First-principles data

According to r2SCAN+rVV10, Ag2CdSnTe2Se2 (space group Fmm2) has an isochoric heat capacity (50 K) of 101.6 J/(mol K), an isochoric heat capacity (100 K) of 157.6 J/(mol K), an isochoric heat capacity (200 K) of 187.2 J/(mol K), an isochoric heat capacity (298 K) of 193.6 J/(mol K), an isochoric heat capacity (600 K) of 198.4 J/(mol K) and an isochoric heat capacity (1000 K) of 199.2 J/(mol K). At the r2SCAN+U level, rhombohedral B₆CrInO₁₈Sr₆ (space group R-3) shows an isochoric heat capacity (50 K) of 86 J/(mol K), an isochoric heat capacity (100 K) of 243 J/(mol K), an isochoric heat capacity (200 K) of 432 J/(mol K), an isochoric heat capacity (298 K) of 538 J/(mol K), an isochoric heat capacity (600 K) of 688 J/(mol K) and an isochoric heat capacity (1000 K) of 752 J/(mol K).